| crystal | space group | system | functional | remark | result |
|---|---|---|---|---|---|
| cubic SrTiO3(100) with a rhombohedral NaLuS2(10-14) overlayer | - | - | r2SCAN+rVV10 with HSE06 band edges | - | valence offset (film less substrate) 1.84 eV; conduction offset (film less substrate) 1.75 eV |
| BaCeAcN3 | P21/m | - | r2SCAN | - | distance to the next valence band 0.22 eV |
| InCrWO6 | P-31c | - | r2SCAN+U | - | mean Bader charge (In) 2.08 e; mean Bader charge (Cr) 1.88 e; mean Bader charge (W) 3.22 e; mean Bader charge (O) -1.20 e |
| L12 FePt3 | Pm-3m | uniaxial strain ∥ [110]: -1.5% | HSE06 | not the ground state | lowest optical phonon at the zone centre (negative if imaginary) 112.5 cm⁻¹ |
| Bi5Ga3Cl12 | R-3c | - | r2SCAN+rVV10 | - | energy above hull 0.0 meV/atom; cohesive energy 2.96 eV/atom; density 4.67 g/cm³; formation energy with spin-orbit coupling -1.090 eV/atom |
| Sr2GeO4 | Fddd | n-type carriers | HSE06 + spin-orbit coupling | - | highest power factor over relaxation time (300 K) 2.6 ×10¹⁰ W/(m K² s); highest power factor over relaxation time (600 K) 7.4 ×10¹⁰ W/(m K² s); highest power factor over relaxation time (900 K) 13 ×10¹⁰ W/(m K² s) |
| LiGdGe30Te24Se8 | Cm | - | r2SCAN+rVV10 | - | density 5.96 g/cm³; energy above competing phases 53 meV/atom; cohesive energy 3.44 eV/atom |
| Mg8PdAu2 | C2/m | - | r2SCAN | - | colour CIELAB (L*) 90; colour CIELAB (a*) -3; colour CIELAB (b*) 3; colour CIELAB (C*) 4 |
| AcAgSeS | R-3m | - | r2SCAN+rVV10 | - | electrons per atom (filled shells, Ag 4d) 9.9; band centre from the valence band top (filled shells, Ag 4d) -3.14 eV; electrons per atom (filled shells, Ac 6d) 1.8; electrons per atom (filled shells, Ac 5f) 0.5; band centre from the valence band top (filled shells, Ac 5f) -1.97 eV; electrons per atom (filled shells, Se 4p) 4.8 |
| zinc-blende GeSi | F-43m | - | r2SCAN | - | band edge's slope at 300 K (conduction edge at a fixed lattice) -0.14 meV/K; band edge's zero point shift (conduction edge at a fixed lattice) -28 meV; band edge's shift at 300 K (conduction edge at a fixed lattice) -55 meV |
| Ti2Ru7 | Fmmm | uniaxial strain ∥ [001]: +1% | HSE12s | - | calculated band gap 0.00 eV |
| CsEuVS4 | P21/m | - | r2SCAN+rVV10 | - | energy above hull 0.0 meV/atom; cohesive energy 4.55 eV/atom; density 3.97 g/cm³ |
| Au2SeBr3 | P-1 | - | r2SCAN+rVV10 | - | elastic constant (C11) 34.8 GPa; elastic constant (C12) 16.4 GPa; elastic constant (C13) 15.1 GPa; elastic constant (C22) 24.5 GPa; elastic constant (C23) 12.0 GPa; elastic constant (C33) 53.6 GPa |
| CaYSeS | R3m | - | PBEsol | without LO-TO splitting | highest zone-center phonon 280 cm-1 |
| AgCdInS3 (112) | Cm | - | r2SCAN+rVV10 | - | surface energy 0.58 J/m2 |
| Ti5Mn | P4/mmm | - | r2SCAN | - | mean Bader charge (Ti) 0.32 e; mean Bader charge (Mn) -1.58 e |